First-principles data

Q: What does r²SCAN+rVV10 give for C16H13N3O4S2 (P-1)?
A: The conventional cell volume is 764.6 Å³ and the number of atoms in the cell is 76.